## ZnTa2O6 (space group P4_2/mnm), +1.5% strain applied along the [001] axis
r²SCAN results
mean transverse strain: -0.526 %

## tetragonal LaVO4 (space group I4_1/amd), +1% strain applied along the [001] axis
GGA-PBEsol results
mean transverse strain: -0.318 %

## YNiCuZn (space group R3m), -1% strain applied along the [11-20] axis
r²SCAN results
mean transverse strain: 0.352 %

## SrCaPt3Zn (space group R3m), +1.5% strain applied along the [1-100] axis
r²SCAN results
mean transverse strain: -0.393 %

## ordered Ni3Si0.5Ge0.5 (space group R-3m), +1.5% strain applied along the [0001] axis
r²SCAN results
mean transverse strain: -0.364 %

## Sn2TiO4 (space group P4_2/mbc), +1.5% strain applied along the [110] axis
r²SCAN results
mean transverse strain: -0.283 %